First-principles data

At the HSE06 level, the magnesium cadmium zinc sulfide MgCdZn$_2$S$_4$ [R3m] shows a mean electron effective mass of 0.21 m_e.
According to MN15-L, Mg4CdHgS6 [P1] has a mean electron effective mass of 0.29 m_e.
According to r²SCAN, the lithium gold phosphide LiAuP$_2$ [Cc] has a mean electron effective mass of 0.38 m_e.
At the MGGAC level, double perovskite Ba2ScNbO6 [Fm-3m] (remark: doubtful) shows a mean electron effective mass of 0.67 m_e.
According to r²SCAN, lutetium orthovanadate [Cmcm] has a mean electron effective mass of 1.40 m_e.
At the r²SCAN level, rock salt sodium bromide [Fm-3m] (-1% uniaxial strain along [110]) shows a mean electron effective mass of 0.33 m_e.
According to r²SCAN, SrCu(SO$_4$)$_2$ [P-1] has a mean electron effective mass of 22.00 m_e.
According to r2SCAN+rVV10, C$_{17}$H$_{18}$O$_3$S [P-1] has a mean electron effective mass of 32.00 m_e.
According to r2SCAN+rVV10, HgCdPCl$_2$ [C2/m] has a mean electron effective mass of 0.41 m_e.
At the r2SCAN+rVV10 level, C$_{13}$H$_{16}$O$_5$ [C2] shows a mean electron effective mass of 4.50 m_e.
According to r2SCAN+rVV10, Cs$_2$Se$_2$O$_5$ [Cm] has a mean electron effective mass of 2.50 m_e.
At the HSE06+D3(BJ) level, C$_3$Br$_3$N$_3$ [C2/c] (remark: doubtful) shows a mean electron effective mass of 1.77 m_e.
At the HSE03 level, MgAl$_2$Se$_2$Te$_2$ [C2] shows a mean electron effective mass of 0.28 m_e.
At the r2SCAN+D3(BJ) level, the strontium platinum chloride SrPtCl$_6$ [R-3m] (remark: doubtful) shows a mean electron effective mass of 0.41 m_e.
According to r2SCAN+rVV10, the cesium indium oxide Cs$_8$In$_2$O$_7$ [P2$_1$/c] has a mean electron effective mass of 0.39 m_e.
At the r2SCAN+U level, the strontium chromium fluoride SrCrF$_4$ [I4/mcm] shows a mean electron effective mass of 2.00 m_e.